Simulation summary

Task: estimate the r²SCAN result for β1-NiZn in P4/mmm.
Answer: S_vib(50 K) 3.8 J/(mol K), S_vib(100 K) 17.2 J/(mol K), S_vib(200 K) 42.8 J/(mol K), S_vib(298 K) 60.6 J/(mol K), S_vib(600 K) 94.2 J/(mol K) and S_vib(1000 K) 119.4 J/(mol K)

Q: What does r²SCAN+rVV10 give for Sr2HfS4 in Pbam?
A: The constant-volume heat capacity at 50 K is 46.2 J/(mol K), the constant-volume heat capacity at 100 K is 102.2 J/(mol K), the constant-volume heat capacity at 200 K is 148.4 J/(mol K), the constant-volume heat capacity at 298 K is 161.7 J/(mol K), the constant-volume heat capacity at 600 K is 171.5 J/(mol K) and the constant-volume heat capacity at 1000 K is 173.6 J/(mol K).

Task: estimate the PBEsol+DMFT result for a (110)-oriented Co4PtNi4 surface in I4/mmm (film thickness 15.9 Å).
Answer: Sommerfeld coefficient γ 339.57 mJ/(mol K²)

Task: estimate the r²SCAN result for MoNi5Pt6 in Cmmm.
Answer: convex hull distance ΔE_hull 13 meV per atom, cohesive energy (E_coh) 5.42 eV/atom, density of states at the Fermi level 0.94 per eV per atom, Sommerfeld parameter γ from the bare DOS at EF 26.5 mJ/(mol K²), crystallographic density Dx 16.07 g/cc and energy of formation including the spin-orbit interaction -0.169 eV/atom